We ran PET-OMAD-S (machine-learned potential) on W3Ta8Mo in Immm and found that its unit-cell volume is 404.4 Å³ and its number of formula units Z is 2.
When V2MnNi3Ga2 in Pn-3m is calculated with DFT (r2SCAN), the unit cell volume is 188.6 Å³ and the number of atoms in the cell is 16.
When Nb4Ag in I4/mmm is calculated with SevenNet-l3i5 (machine-learned potential) (remark: doubtful: it relaxed to a cell whose proportions differ from the given one's by over 8%), the unit cell volume is 184.9 Å³, the number of formula units Z is 2 and the volume per atom is 18.49 Å³.
We ran DFT (r2SCAN) on U2ReIr in Pmm2 and found that its unit cell volume is 73.28 Å³, its number of formula units Z is 1 and its volume per atom is 18.32 Å³.
When SrNi2Al in R-3m is calculated with DFT (r2SCAN), the cell volume (hexagonal axes, 12 atoms) is 236.5 Å³.
When TaAl in Cmcm is calculated with PET-MAD-S 1.6 (machine-learned potential), the unit cell volume is 131.3 Å³, the number of formula units Z is 4 and the volume per atom is 16.42 Å³.
We ran DFT (r2SCAN) on Sr5Tl3H in I4/mcm and found that its volume of the conventional unit cell (Z = 4) is 1220 Å³.
When beta-ThSi2 is calculated with DFT (r2SCAN), the volume of the unit cell (3 atoms) is 61.26 Å³.
When olivine Mg2SiO4 is calculated with vdW-DF2, the cell volume V is 305.8 Å³ and the number of formula units Z is 4.
We ran r2SCAN+rVV10 on FrCaI3 in P63/mmc and found that its unit cell volume is 916.8 Å³, its number of atoms in the cell is 20 and its volume per atom is 45.84 Å³.
We ran r2SCAN+D3(BJ)-ATM on CuAlS2 in P63/mmc and found that its volume of the unit cell is 146.2 Å³ and its number of formula units Z is 2.
We ran DFT (r2SCAN) on Gd2Zn17 in R-3m and found that its volume of the conventional unit cell (hexagonal axes, Z = 3) is 888.6 Å³ and its volume per atom is 15.59 Å³.
When Pb4Sn4S2Te5Se in P2/m is calculated with PET-OMat-S (machine-learned potential), the cell volume V is 500.9 Å³ and the number of formula units Z is 1.
We ran optPBE-vdW on SrZnSi in P-6m2 and found that its unit-cell volume is 73.46 Å³ and its number of atoms in the cell is 3.
We ran r2SCAN+rVV10 on MgIn3O in Pm-3m and found that its unit cell volume is 108.9 Å³ and its number of atoms in the cell is 5.
We ran DFT (r2SCAN) on Cu3Al in P4/mmm and found that its unit cell volume (4 atoms) is 48.32 Å³.
We ran rSCAN on HfTiO4 in Pmmm and found that its unit cell volume is 137.2 Å³ and its number of atoms in the cell is 12.
When Li2PtSi3 in P6_3/mmc is calculated with BEEF-vdW, the unit-cell volume is 175.7 Å³ and the number of atoms in the cell is 12.
We ran DFT (r2SCAN) on Zr6CrAs2 in P-62m and found that its cell volume (9 atoms) is 176.7 Å³.
When Ni2CuAl in Pmmm is calculated with PET-OMat-S (machine-learned potential), the cell volume V is 46.26 Å³ and the number of formula units Z is 1.
When ZrScTi2Ni8In4 in I4/mmm is calculated with PET-OMat-S (machine-learned potential), the unit cell volume is 478.7 Å³ and the number of atoms in the cell is 32.
We ran r2SCAN+D3 on antifluorite Mg2Si and found that its volume of the unit cell is 249.8 Å³ and its number of atoms in the cell is 12.
When B1 ZrN is calculated with DFT (LDA), the volume of the conventional unit cell (Z = 4) is 92.47 Å³.
We ran r2SCAN+D4 on LiAgZn2Si2O6(OH)2 in P1 and found that its cell volume V is 172.5 Å³ and its number of atoms in the cell is 16.